Calculated properties

CeCd(PO4)2 [I-4m2, #119] by r²SCAN -> n(P 3p) per atom summed over filled states 1.0, band center ε_3p − E_VBM of occupied P states -4.78 eV, n(O 2p) per atom summed over filled states 4.9, band center ε_2p − E_VBM of occupied O states -2.51 eV
ScV2Ga4 [I4/mmm, #139] by r2SCAN+SOC -> vanadium orbital moment m_orb for S ∥ c -0.022 μ_B, μ_orb of V (spins ∥ a) -0.020 μ_B